Calculated properties

PET-MAD-S 1.6 (machine-learned potential) predicts that Pb5S2Se2Te (space group C2/m) has a volume of the unit cell (20 atoms) of 589.8 Å³ and a volume per atom of 29.49 Å³.
HSE06 gives Ag2TeI4 (space group I4/m) a unit cell volume of 555.8 Å³ and a number of atoms in the cell of 14.
r²SCAN+rVV10 gives Tl3LaPr2Te6 (space group C2/m) a volume of the conventional unit cell of 880.3 Å³ and a number of formula units Z of 2.
HSE06 predicts that Ga4Ge3O12 (space group P2/m) has a cell volume (38 atoms) of 389.9 Å³ and a volume per atom of 10.26 Å³.
PBE gives body-centered cubic Pb a unit cell volume (2 atoms) of 63.61 Å³ and a volume per atom of 31.80 Å³.
HISS gives Nb3Pb (space group Cmcm) a unit-cell volume of 305.4 Å³ and a number of formula units Z of 4.
r²SCAN predicts that TiVO4 (space group I4_1md) has a volume of the unit cell of 243.6 Å³ and a number of formula units Z of 4.
r²SCAN gives Sr2V5O9 (space group P4/mmm) a cell volume of 173.4 Å³ and a number of formula units Z of 1.
r²SCAN+U gives Mn3O2F4 (space group Pmn21) a unit cell volume (Z = 2) of 208.6 Å³ and a volume per atom of 11.59 Å³.
PBE predicts that Sc3Mg (space group P63/mmc) has a cell volume (8 atoms) of 193.4 Å³.
r²SCAN gives Cd2Zn3Se2Te3 (space group Cm) a cell volume of 573.8 Å³ and a number of formula units Z of 2.
r²SCAN gives MnRu7Si8 (space group R3) a volume of the unit cell (hexagonal axes) of 623.5 Å³ and a number of atoms in the cell of 48.